Computed values

| Crystal | Space group | Theory | Result |
|---|---|---|---|
| Sc4SiAsS2 | P2/m | r²SCAN | number of 4p electrons per arsenic atom in filled states 4.1; EF-referenced center of mass of the occupied As 4p partial DOS -3.23 eV; number of 3p electrons per sulfur atom in filled states 4.8; EF-referenced center of mass of the occupied S 3p partial DOS -5.07 eV |
| RaPtCm2O5 | P4/mbm | r²SCAN | number of 2p electrons per oxygen atom in filled states 4.9; band center ε_2p − E_VBM of occupied O states -3.03 eV |
| trigonal LaHf2N3 | P-3m1, #164 | r²SCAN | number of 5d electrons per lanthanum atom in filled states 1.9; EF-referenced center of mass of the occupied La 5d partial DOS -2.64 eV; number of 4f electrons per lanthanum atom in filled states 0.2; EF-referenced center of mass of the occupied La 4f partial DOS -2.33 eV; number of 5d electrons per hafnium atom in filled states 2.1; EF-referenced center of mass of the occupied Hf 5d partial DOS -4.80 eV |
| orthorhombic YbAuSi | Imm2, #44 | r²SCAN | number of 3p electrons per silicon atom in filled states 2.9; EF-referenced center of mass of the occupied Si 3p partial DOS -3.67 eV |
| monoclinic La8CoRhIr2 | P2/m, #10 | r²SCAN | number of 4d electrons per rhodium atom in filled states 8.3; EF-referenced center of mass of the occupied Rh 4d partial DOS -2.81 eV; number of 5d electrons per iridium atom in filled states 8.0; EF-referenced center of mass of the occupied Ir 5d partial DOS -2.99 eV |
| tetragonal NaAgCu2Cl4 | I-42m, #121 | r²SCAN | number of 4d electrons per silver atom in filled states 9.9; band center ε_4d − E_VBM of occupied Ag states -3.36 eV; number of 3d electrons per copper atom in filled states 9.9; band center ε_3d − E_VBM of occupied Cu states -0.73 eV; number of 3p electrons per chlorine atom in filled states 5.6; band center ε_3p − E_VBM of occupied Cl states -4.68 eV |
| Mg2CuGa | Cmcm | r²SCAN | number of 3d electrons per copper atom in filled states 9.8; EF-referenced center of mass of the occupied Cu 3d partial DOS -3.27 eV; number of 4s electrons per gallium atom in filled states 1.6; EF-referenced center of mass of the occupied Ga 4s partial DOS -6.67 eV; number of 4p electrons per gallium atom in filled states 3.5; EF-referenced center of mass of the occupied Ga 4p partial DOS -2.85 eV |
| monoclinic NbNiTe2 | P2_1/c, #14 | r2SCAN+rVV10 | number of 5p electrons per tellurium atom in filled states 4.2; EF-referenced center of mass of the occupied Te 5p partial DOS -3.57 eV |